DFT results

When hexagonal Ca1 Cs1 I3 in No. 194 (carriers: both) is calculated with a calculation of masses (PBEsol's bands fitted to HSE06's, with spin-orbit coupling), the p-type Fermi surface complexity factor calculated with the HSE06 hybrid functional is 2.3, the assured p-type complexity factor at the HSE06 level is 2.3 and the HSE06 minimum direct VB1–VB2 splitting near the VBM is 0.11 eV.